DFT results

crystal & symmetry & method & remark & result \\
\hline
Rb5NaS2Te & P4/mmm & TM & - & unit cell volume 438.7 Å³; number of formula units Z 1 \\
Co2FeAl & Fm-3m & CHGNet 0.3.0 (machine-learned potential) & - & volume of the conventional unit cell 185.3 Å³; number of atoms in the cell 16; volume per atom 11.58 Å³ \\
Sr2SeTe & R3m & PET-MAD-S 1.6+D3(BJ) (machine-learned potential) & - & unit cell volume (hexagonal axes) 543.7 Å³; number of atoms in the cell 12 \\
ScVGe2 & Pmn21 & PET-OMAD-S (machine-learned potential) & - & unit cell volume (8 atoms) 128.9 Å³ \\
Cd3Zn3S4Se2 & P3m1 & N12-SX & - & unit cell volume (Z = 1) 283.0 Å³ \\
Nb2GeO6 & P-3m1 & DFT-PBEsol & - & unit-cell volume (Z = 1) 95.61 Å³ \\
Zn2HgS2Te & P3m1 & Stillinger-Weber (force field) & - & unit cell volume (6 atoms) 143.7 Å³ \\
Ga4SnO8 & C2/m & DFT-PBEsol & - & conventional cell volume 302.2 Å³; number of atoms in the cell 26; volume per atom 11.62 Å³ \\
BaFe12O19 & P63/mmc & revPBE+D3 & D3 may have made this false & unit cell volume (64 atoms) 689.3 Å³; volume per atom 10.77 Å³ \\
SrCaZrPbO6 & R3 & SevenNet-0 (machine-learned potential) & - & cell volume (hexagonal axes, 30 atoms) 437.9 Å³ \\
Li3FeN2 & Ibam & MACE-MPA-0 (machine-learned potential) & - & cell volume V 222.5 Å³; number of atoms in the cell 24 \\
NaLuPd6O8 & Pm-3 & DFT-r2SCAN & - & unit cell volume 189.4 Å³; number of formula units Z 1 \\